Experiment gives Sr3N2 (phase not stated) a formation enthalpy of -391.2 kJ/mol (298 K). According to DFT-r2SCAN, Sr3N2 (C2/m) has a formation enthalpy of -0.63 eV atom⁻¹.

According to DFT-r2SCAN, tetragonal Fe4CoSi (P4/mmm, no. 123) has a formation enthalpy of -0.16 eV atom⁻¹.

At the PET-OMat-S (machine-learned potential) level, monoclinic ZrPdSi3 (P2/m, no. 10) shows a formation enthalpy of -0.52 eV atom⁻¹.

At the r2SCAN+rVV10 level, monoclinic La4AuPTe2 (P2/m, no. 10) shows a formation enthalpy of -1.57 eV atom⁻¹.